{"formula": "(0001)-oriented Zr5Ge3 surface", "sg": "P63/mcm", "case": "outermost layer half a plane of Zr, subsurface Zr3Ge3", "xc": "r2SCAN", "E_vac − E_F [eV]": 3.3}
{"formula": "(110)-oriented AgCu3 surface", "sg": "P4/mmm", "case": "7.6 Å film", "xc": "BEEF-vdW", "E_vac − E_F [eV]": 4.6}
{"formula": "(0001)-oriented Gd5Ge3C surface", "sg": "P63/mcm", "xc": "r2SCAN", "E_vac − E_F [eV]": 2.6}
{"formula": "Y10IrAl3", "sg": "P63/mmc", "case": "(0001) surface, ending in 3 Y over Y3IrAl3", "xc": "r2SCAN", "E_vac − E_F [eV]": 2.8}
{"formula": "(100)-oriented LuIr2Ge2 surface", "sg": "P4/nmm", "xc": "r2SCAN", "E_vac − E_F [eV]": 4.4}
{"formula": "NbWS3Se", "case": "neutral S-on-Se antisite in a sheet, 36-atom cell", "xc": "HISS", "remark": "doubtful", "E_vac − E_F [eV]": 6.2}
{"formula": "(111)-oriented Sc6Al2N surface", "sg": "Fm-3m", "case": "outermost layer Sc3Al, subsurface N", "xc": "r2SCAN", "E_vac − E_F [eV]": 3.8}
{"formula": "(101)-oriented Y5Ir4Ni surface", "sg": "P4/mmm", "case": "9.8 Å film", "xc": "BEEF-vdW", "E_vac − E_F [eV]": 3.8}